DFT results

Co1 Ni5 Pd2 in C2/m
functional: r2SCAN meta-GGA
unit cell volume (Z = 2): 190.5 Å³
volume per atom: 11.91 Å³

Sr2IrO4 in I4/mmm
functional: DFT (PBEsol)
unit cell volume: 191.9 Å³
number of atoms in the cell: 14
volume per atom: 13.71 Å³

Ga1 Ge5 in P-3m1
functional: PET-MAD-S 1.6 (machine-learned potential)
remark: doubtful: it relaxed to a cell whose proportions differ from the given one's by over 8%
conventional cell volume (6 atoms): 113.6 Å³

Ca1 Nb3 O6 in P6₃22
functional: r2SCAN meta-GGA
conventional cell volume: 268.6 Å³
number of formula units Z: 2
volume per atom: 13.43 Å³

Ba1 Hf1 P2 in I-42d
functional: r2SCAN meta-GGA
unit cell volume: 481.3 Å³
number of formula units Z: 4

TiO in Pm-3m
functional: r2SCAN+U
volume of the unit cell (Z = 3): 68.22 Å³

wurtzite GaP
functional: DFT (PBEsol)
volume of the unit cell: 80.25 Å³
number of atoms in the cell: 4

Al1 F6 Li1 Rb2 in Fm-3m
functional: r2SCAN meta-GGA
unit cell volume: 526.4 Å³
number of formula units Z: 4

HfZr3O8 in P2
functional: DFT (PBEsol)
conventional cell volume: 146.6 Å³
number of atoms in the cell: 12

Al2 As1 P1 in P-4m2
functional: PBE+D4
unit cell volume: 85.97 Å³
number of formula units Z: 1

NbGe2 in P6222
functional: HSE06 hybrid DFT
unit cell volume: 143.7 Å³
number of atoms in the cell: 9

Al3 Mn4 Si1 in P4/mmm
functional: DFT (PBEsol)
cell volume: 95.69 Å³
number of formula units Z: 1

As4 In1 La1 Mg3 in P3m1
functional: r2SCAN+rVV10
unit cell volume: 1774 Å³
number of atoms in the cell: 72

Au3 In1 N4 Sr4 in I4mm
functional: DFT (PBEsol)
volume of the unit cell (Z = 2): 444.6 Å³

Hf1 S3 Se7 Ti4 in P3m1
functional: DFT-LDA
unit cell volume: 295.5 Å³
number of formula units Z: 1

C15 NbCr₂ in Fd-3m
functional: PET-OMat-S (machine-learned potential)
unit cell volume: 336.0 Å³
number of formula units Z: 8